Computed values

Q: What does r²SCAN give for the (112) surface of InMgCuTe$_{3}$ [No. 122] (remark: may be polar)?
A: The γ$_{surf}$ is 0.43 J/m².

Task: estimate the r²SCAN result for the (001) surface of Cr$_{2}$Sm$_{2}$C$_{3}$ [No. 12] (outermost layer Sm, subsurface C).
Answer: electron work function 2.32 eV

Task: estimate the HSE06 result for the (001) surface of HfIn$_{2}$Cl$_{2}$Br$_{4}$ [No. 12] (11.9 Å slab).
Answer: surface electron affinity χ 3.24 eV

Task: estimate the r²SCAN result for Sc2IrAgGa4 [Amm2].
Answer: theoretical fundamental gap including spin–orbit effects 0.00 eV

Q: What does HSE06 give for FeV$_{2}$Si$_{2}$ [No. 12]?
A: The theoretical energy gap is 0.00 eV.

Task: estimate the r²SCAN result for a randomly substituted solid solution of Fe$_{0.5}$Mn$_{0.5}$CoP [No. 62].
Answer: mean atomic volume 11.1 Å³/atom

Q: What does HSE06 + spin-orbit coupling give for electrons in the conduction band of Si$_{5}$O$_{25}$P$_{6}$ [No. 148]?
A: The maximum PF/τ at room temperature is 3.1 ×10¹⁰ W/(m K² s), the maximum PF/τ at 600 K is 8.5 ×10¹⁰ W/(m K² s) and the maximum PF/τ at 900 K is 15 ×10¹⁰ W/(m K² s).

Q: What does PBEsol give for ZnGaInO$_{4}$ [No. 160] (external pressure of 10 GPa)?
A: The lowest zone-centre optic mode frequency (negative when imaginary) is 83.61 cm⁻¹, the direction-averaged lattice contribution to the thermal conductivity at room temperature is 24.14 W m-1 K-1, the κ$_{L}$ (⊥ c, 300 K) is 28.25 W m-1 K-1, the c-axis phonon thermal conductivity κ$_{ph}$ at room temperature is 15.90 W m-1 K-1 and the mean phonon thermal conductivity κ$_{ph}$ at room temperature, excluding phonon-isotope scattering is 24.79 W m-1 K-1.

Task: estimate the PBEsol result for ZnFr$_{2}$F$_{5}$ [No. 123] (uniaxial strain ε = +2% along [110]).
Answer: lowest zone-centre optic mode frequency (negative when imaginary) 39.99 cm⁻¹

Q: What does r²SCAN give for Ca8PdAu2 [C2/m]?
A: The average Bader charge of Ca is 1.15 e, the average Bader charge of Pd is -3.14 e and the average Bader charge of Au is -3.02 e.

Task: estimate the r²SCAN result for P$_{2}$Te$_{3}$O$_{11}$ [No. 14].
Answer: elastic modulus c$_{44}$ 16.7 GPa, elastic modulus c$_{55}$ 42.5 GPa, elastic modulus c$_{66}$ 25.9 GPa, elastic modulus c$_{15}$ -24.3 GPa, elastic modulus c$_{25}$ -6.9 GPa and elastic modulus c$_{35}$ 18.4 GPa

Task: estimate the LDA result for half-Heusler SnNiTi [No. 216].
Answer: G (polycrystalline average) 78.1 GPa, effective isotropic Young modulus Y 200 GPa, Poisson's ratio (polycrystalline average) 0.278, elastic constant C$_{11}$ 263 GPa, elastic constant C$_{12}$ 93.4 GPa and elastic constant C$_{13}$ 93.4 GPa
As measured, SnNiTi (F-43m) has a shear modulus of 67.5 GPa (half-Heusler, isotropic polycrystal, printed as c44, RUS), a Young's modulus of 171.6 GPa (half-Heusler, polycrystal, hot-pressed, RUS) and a Poisson's ratio of 0.271 (half-Heusler, polycrystal, RUS).

Task: estimate the HSE06 result for Ta$_{6}$BaO$_{16}$ [No. 38].
Answer: theoretical energy gap 3.73 eV

Q: What does r²SCAN give for ScAgTe$_{2}$O$_{8}$ [No. 65] (at 300 kelvin)?
A: The median free path of the heat carriers is 15 nm, the κ-weighted median phonon speed is 3.0 km/s and the median phonon lifetime (heat-carrying modes) is 4.8 ps.

Q: What does r²SCAN+DMFT at 600 K give for Nb$_{16}$Ba$_{3}$O$_{23}$ [No. 65]?
A: The DMFT magnetic-ion character of the band-edge states (lesser of the two edge values, 0 if there is no gap or a broad band defines it) is 0.00 %.

Task: estimate the r²SCAN with HSE06 band edges result for Bi on Si's site in diamond cubic Si [Fd-3m] (in the growth that favours it most) (remark: further charges may be stable).
Answer: defect formation energy at the valence band maximum (q = +1) 0.91 eV and defect formation energy at the valence band maximum (q = 0) 2.03 eV

Task: estimate the r²SCAN result for C14 Os$_{2}$Y [No. 194].
Answer: EFG tensor eigenvalue V$_{zz}$ for Y -0.65 ×10²¹ V/m² and Y quadrupolar asymmetry parameter η$_{Q}$ 0.00

Q: What does rev-vdW-DF2 give for a two-dimensional crystal of BiSF [No. 156] (2-layer-thick film)?
A: The cleavage energy is 0.41 J/m².

Task: estimate the r²SCAN+rVV10 result for Sn$_{2}$Cd$_{2}$As$_{3}$P [No. 5].
Answer: √⟨u²⟩ per Cartesian component for Cd at 0 K 0.047 Å, √⟨u²⟩ per Cartesian component for Sn at 0 K 0.040 Å, √⟨u²⟩ per Cartesian component for As at 0 K 0.043 Å and √⟨u²⟩ per Cartesian component for P at 0 K 0.051 Å

Task: estimate the PBEsol result for RhInF$_{6}$ [No. 148].
Answer: bulk modulus 36 GPa

Task: estimate the PBEsol result for AgAuCuLa [No. 160].
Answer: bulk resistivity at room temperature 29.9 micro-ohm cm

Task: estimate the r²SCAN result for BaCaSn [Pnma] (at 300 K).
Answer: 50% thermal conductivity accumulation frequency 35 cm⁻¹ and 90% thermal conductivity accumulation frequency 70 cm⁻¹

Task: estimate the r²SCAN result for the (100) surface of HfAs$_{2}$O$_{7}$ [No. 5].
Answer: γ$_{surf}$ 0.93 J/m²

Task: estimate the r²SCAN with HSE06 band edges result for a native gallium interstitial in Ga$_{2}$CaO$_{4}$ [No. 33] (in the growth environment that most promotes this defect).
Answer: defect formation energy at the valence band maximum (q = +3) -7.13 eV, defect formation energy at the valence band maximum (q = +1) -0.45 eV and defect formation energy at the valence band maximum (q = 0) 4.38 eV